DFT results

r²SCAN predicts that O6 Pd1 Sb2 (P4₂/mnm) (remark: without LO-TO splitting) has an ω_max(Γ) of 760 cm⁻¹.
r²SCAN predicts that CsRbPb2STe2 (Cm) (+1.8% shear strain between [001] and [010]) (remark: without LO-TO splitting) has an ω_max(Γ) of 228 cm⁻¹.
GGA-PBEsol gives K2AgAuS2 (P-6m2) (remark: without LO-TO splitting) an ω_max(Γ) of 223 cm⁻¹.
MACE-MPA-0 (machine-learned potential) gives Al3 Gd3 Ge2 Ni1 (P-62m) (remark: without LO-TO splitting) an ω_max(Γ) of 301 cm⁻¹.
GGA-PBEsol predicts that Ge5 Si3 (R3m) ([11-20] axis strained uniaxially by +1.2%) (remark: without LO-TO splitting) has an ω_max(Γ) of 400 cm⁻¹.
PET-MAD-S 1.6 (machine-learned potential) gives Ge4 Se3 Te1 (R3m) (remark: without LO-TO splitting) an ω_max(Γ) of 231 cm⁻¹.
r2SCAN+rVV10 gives Hg2BeTe3 (Cmc21) (remark: without LO-TO splitting) an ω_max(Γ) of 444 cm⁻¹.
DFT-LDA predicts that SnBi3 (Pmm2) (remark: without LO-TO splitting) has an ω_max(Γ) of 92 cm⁻¹.